Within ensemble Monte Carlo (on r²SCAN's valleys corrected by HSE06), rock-salt BaO (Fm-3m) is found to have an electron mobility along the field by Monte Carlo of 44 cm²/(V s), a mean energy of electrons at 300 kV/cm of 0.056 eV, a mean velocity of electrons over their first 50 nm at 300 kV/cm of 0.74 10⁷ cm/s and a drift velocity of electrons at 300 kV/cm of 0.76 10⁷ cm/s.
GeSn₂Y (P4/mmm) was studied in r2SCAN, where its states at the Fermi level equals 0.49 per eV per atom.
Within PET-OMat-S (machine-learned potential), FeMn2PtNi4 (Pmmm) (remark: not the ground state) is found to have a volume of 12 Å³/atom.
Silicon substituting for phosphorus (Si_P) in IrPS (P2₁3) was studied in the study of a defect (r²SCAN+rVV10, against HSE06's band edges), where its defect's formation energy in mid-gap, under the growth that favours it equals 0.37 eV.
AgZn2Al (R-3m) was studied in r2SCAN, where its mean Bader basin volume (Ag) equals 17.2 Å³, its mean Bader basin volume (Zn) equals 15.8 Å³ and its mean Bader basin volume (Al) equals 13.3 Å³.
Within HSE06, on the structure from r²SCAN0, As₄B₂GeO₁₃Si (P1) is found to have an electronic permittivity in HSE06 of 2.65.
Within r2SCAN, Ba₆Te₅ (C2/m) is found to have a mean field temperature of 12 K, a Curie Weiss temperature of 12 K and a magnon bandwidth of 61 meV.
Within r²SCAN+rVV10, C₅H₆FN₃O₃ (P2₁/m) is found to have a gap slope with pressure of -82.7 meV/GPa, a computed gap slope with log volume of 1.21 eV, a computed least direct gap slope with log volume of 0.54 eV and a hydrostatic bulk modulus of 14.6 GPa.
A strontium vacancy defect (v_Sr) in FMgSbSr (P4/nmm) was studied in HSE06, where its transition level above valence band (0/-1) equals 0.03 eV, its transition level below conduction band (0/-1) equals 1.65 eV, its transition level above valence band (-1/-2) equals 0.13 eV and its transition level below conduction band (-1/-2) equals 1.56 eV.
LiSr2Be(B2O5)(BO3) (P21/c) (at 300 K) was studied in r2SCAN, where its frequency below which heat is carried in 100 nm grains (50%) equals 46 cm-1 and its frequency below which heat is carried in 100 nm grains (90%) equals 259 cm-1.
Within r2SCAN, Ni₆SbTa (Cmmm) (at the lattice parameters of Ni₆BiSb) is found to have a mean distance to the nearest neighbour of 2.622 Å and a mean distance from the Ta site to its 12 nearest neighbours of 2.635 Å.
a film of hexagonal Pm (0001) on cubic aluminum phosphide (110) was studied in r²SCAN+rVV10 with HSE06 band edges (remark: this method failed a lab check: a barrier's change between two metals on one substrate; 4f levels left out), where its electron barrier equals 0.66 eV and its hole barrier equals 1.61 eV.
Within HSE06 + SOC, valence-band holes in orthorhombic ClO₄Rb (remark: The holes are so heavy that they may hop rather than move in bands, which the calculation assumes) is found to have a highest power factor over relaxation time (300 K) of 6.2 ×10¹⁰ W/(m K² s).
AsGa₄P₃ (P4̄3m) was studied in r2SCAN, where its isochoric specific heat at 298 K equals 0.395 J/(g K).
Li₂O₁₂P₃Ti₂ (Pbcn) was studied in r²SCAN+U, where its energy above hull equals 0.0 meV/atom and its density equals 2.91 g/cm³.
Within r²SCAN+rVV10, Al₅Ba₄Mg₃ (P6₃/mmc) is found to have a density of 3.65 g/cm³, an energy above competing phases of 32 meV/atom, a cohesive energy of 2.97 eV/atom and a states at Fermi level of 0.42 per eV per atom.